Simulation summary

crystal & symmetry & method & average volume per atom [Å^3/atom] \\
\hline
orthorhombic NiPd$_{14}$Sb & Amm2, orthorhombic & r2SCAN & 15.1 \\